Computed values

Task: estimate the r²SCAN result for HfMn in Fd-3m.
Answer: ΔEf -0.13 eV per atom

Task: estimate the r²SCAN result for CoTm2Ge2 in C2/m, #12.
Answer: volume per atom 18.8 Å^3/atom

Task: estimate the PET-OMAD-S (machine-learned potential) result for Au2PbBaAs2 in P-3m1, #164 (+1.6% biaxial strain in the (11-20) plane).
Answer: volume per atom 25.2 Å^3/atom

Q: What does HSE06 give for SnPtCa in P4/nmm, #129?
A: The density of states N(E) averaged over approximately EF ± 0.2 eV is 0.451 states/eV per atom.

Q: What does HSEsol give for the (001) surface plane of Bi3Sr2 in Pnna, #52 (13.1 Å film) (remark: doubtful: it includes the strain energy of another functional's geometry)?
A: The surface energy γ is 0.66 J/m2.

Q: What does GGA-PBEsol give for InSbTeO6 in P312, #149 (remark: doubtful)?
A: The total (electronic + ionic) dielectric constant is 16.3.

Task: estimate the r²SCAN result for BaZnH2O2At2 in Cm.
Answer: volume per atom 24.1 Å^3/atom

Task: estimate the HSE06 result for NiCeBr6 in P-31m, #162.
Answer: max. abs. magnetic moment per Ni atom (within atomic spheres) 1.63 μ_B

Task: estimate the r²SCAN result for Ca2Pd5Zn2Sb in P4/mbm.
Answer: magnitude of the Zn quadrupole coupling constant 19.2 MHz, frequency of the uppermost Zn NQR line 5.69 MHz, antimony electric field gradient (Vzz) 9.25 ×10²¹ V/m², EFG asymmetry (Sb) 0.00, magnitude of the Sb quadrupole coupling constant 121 MHz and frequency of the uppermost Sb NQR line 36.4 MHz

Q: What does r²SCAN give for CoNi in R-3m?
A: The total magnetic moment per atom is 1.27 μB per atom.
Experimentally, Co0.5Ni0.5 (alloy, fcc, Fm-3m) has a saturation moment per atom of 1.173 μB (298 K).

Q: What does r²SCAN give for the calcium–tin anti-site defect pair in SnCaO3 in Pnma, #62 (charge: 0)?
A: The formation energy of a close antisite pair is 2.33 eV.

Q: What does r²SCAN give for a randomly mixed alloy of Sr0.5Ca0.5MoO4 in I4_1/a, #88?
A: The heat of mixing is 6.1 meV/atom, the enthalpic interaction parameter is 0.146 eV per shared site, the ρ is 4.49 g/cm^3 and the volume in excess of the Vegard's law prediction is 0.1 %.